Computed values

WPd₂ [Immm] was studied in r²SCAN, where its Im ε_inter at ħω = 3 eV equals 27 and its Im ε_inter at ħω = 5 eV equals 9.0.

RbMgBiBr₆ [P312] was studied in PET-OMat-S (machine-learned potential), where its lowest zone-center optical phonon frequency (negative if imaginary) equals 26.88 cm^-1.

Within optB88-vdW, IrMn8 [I4/mmm] (remark: not the ground state; doubtful: it includes the strain energy of another functional's geometry) is found to have a formation energy per atom of 0.0 eV/atom.

Within r²SCAN, CrNi₆Rh₂ [C2/m] is found to have a Cr 3d PDOS at EF (states/eV/Cr atom) of 1.17, a Ni 3d PDOS at EF (states/eV/Ni atom) of 1.20 and a Rh 4d PDOS at EF (states/eV/Rh atom) of 0.76.

SrBiO₂Cl [Cmcm] was studied in r²SCAN, where its Fröhlich coupling constant α for electrons equals 3.53, its stabilisation energy of the electron polaron equals 138 meV, its hole polaron coupling constant (Froehlich alpha) equals 8.02 and its mean LO phonon frequency ωLO equals 39 meV.

C₇H₇N₃ [Pca2₁] was studied in r2SCAN+rVV10, where its b-axis hole mass mh,b equals 2.7 m_0, its hole mass parallel to the c-axis equals 2.8 m_0 and its hole effective mass along the a axis equals 20 m_0.

Within r²SCAN, NaNpTiO₆ [P-31c] is found to have an electron band mass of 41.00 m_0.

The Nb_Zr defect in HfZr₃O₈ [I-42m] (site 4d at 0 0.5 0.25) was studied in r2SCAN with HSE06 band edges, where its ZPL energy for hole capture by the 0 charge state equals 4.06 eV, its Franck–Condon shift for hole capture at charge 0 equals 0.95 eV, its average phonon energy for hole capture in charge state 0 equals 68 meV, its lower bound on the HR factor for hole capture at charge 0 equals 14.1, its classical hole capture barrier from the configuration coordinate diagram (initial charge 0) equals 2.53 eV and its PL band maximum ħω_max for radiative capture of a VBM hole in charge state 0 equals 3.11 eV.